Computed values

A V_{K} center in KLaTe2 in R-3m, no. 166 was studied in HSE06 (remark: further charges may be stable), where its (+/-) level relative to the valence band maximum equals 0.20 eV and its (+/-) level's depth below the conduction band minimum equals 2.00 eV.

Nb vacancy in BaAlNbO5 in C2/c was studied in r2SCAN with HSE06 band edges (remark: further charges may be stable), where its (3-/5-) level relative to the valence band maximum equals 2.99 eV and its (3-/5-) level's depth below the conduction band minimum equals 1.49 eV.

The (Hf_{Ge} + V_{Ge}) complex in alpha-quartz germanium dioxide was studied in HSE06 (remark: the host may rearrange around Hf_Ge–v_Ge(+2); the host may rearrange around Hf_Ge–v_Ge(+1); a lower state of Hf_Ge–v_Ge(+2) may be missing), where its (2+/+) level relative to the valence band maximum equals 0.28 eV and its (2+/+) level's depth below the conduction band minimum equals 5.18 eV.

Within HSE06, Sn on Sb's site in Nb2Ir2GaSb in I-42d is found to have a (0/-) level relative to the valence band maximum of 0.00 eV and a (0/-) level's depth below the conduction band minimum of 0.97 eV.

Within r2SCAN+rVV10 with HSE06 band edges, a Fe_{Si} center in Si2Se3S in Cm, no. 8 (remark: further charges may be stable) is found to have a (+/0) level relative to the valence band maximum of 0.13 eV, a (+/0) level's depth below the conduction band minimum of 2.76 eV, a (0/-) level relative to the valence band maximum of 1.07 eV and a (0/-) level's depth below the conduction band minimum of 1.82 eV.

Within HSE06, a V_{Te} center in Ag2MgSiTe4 in I-42m, no. 121 (remark: further charges may be stable) is found to have a (2+/+) level relative to the valence band maximum of 0.23 eV, a (2+/+) level's depth below the conduction band minimum of 1.19 eV, a (+/0) level relative to the valence band maximum of 0.46 eV and a (+/0) level's depth below the conduction band minimum of 0.96 eV.

A Ni_{In} center in 3R-silver indium oxide was studied in HSE06, where its (+/0) level relative to the valence band maximum equals 0.10 eV, its (+/0) level's depth below the conduction band minimum equals 1.52 eV, its (0/-) level relative to the valence band maximum equals 0.66 eV and its (0/-) level's depth below the conduction band minimum equals 0.96 eV.

Interstitial Bi in Bi12GeO20 in I23 was studied in r2SCAN with HSE06 band edges (remark: further charges may be stable), where its (3+/2+) level relative to the valence band maximum equals 2.82 eV and its (3+/2+) level's depth below the conduction band minimum equals 0.80 eV.